First-principles data

At the r2SCAN+rVV10 level, Ca5P3 in Cmcm shows an enthalpy of formation of -1.14 eV per atom. According to r2SCAN+D3(BJ)-ATM, Na2MgSnSe4 in I-4 (remark: doubtful: it includes the strain energy of another functional's geometry) has an enthalpy of formation of -1.06 eV per atom. According to r2SCAN+SOC, Sr2LiAgIn4Sn2 in Amm2 (1/1 superlattice) has an enthalpy of formation of -0.46 eV per atom. At the r2SCAN+rVV10 level, C2H10Li2N2O8S2 in C2/c shows an enthalpy of formation of -1.07 eV per atom. According to r2SCAN meta-GGA, LaMnNi2 in R-3m has an enthalpy of formation of -0.25 eV per atom. According to DFT-LDA, TiNiAl4 in P-1 (remark: doubtful: it includes the strain energy of another functional's geometry) has an enthalpy of formation of -0.35 eV per atom. At the r2SCAN meta-GGA level, Sn2AsP in R-3m shows an enthalpy of formation of -0.02 eV per atom. At the r2SCAN meta-GGA level, CuHg2BS4 in I-4 shows an enthalpy of formation of -0.31 eV per atom. At the r2SCAN meta-GGA level, YZrNbN3 in P21/m shows an enthalpy of formation of -1.72 eV per atom. At the r2SCAN meta-GGA level, vaesite (nickel disulfide) shows an enthalpy of formation of -0.43 eV per atom. In the lab, NiS2 (Pa-3) shows a formation enthalpy of -34 kcal/mol (298 K). At the rSCAN level, Ga5AlN2Sb4 in P3m1 (remark: doubtful: it includes the strain energy of another functional's geometry) shows an enthalpy of formation of 0.10 eV per atom. At the MACE-MPA-0 (machine-learned potential) level, Ag4Ga3 in I4mm shows an enthalpy of formation of 0.00 eV per atom.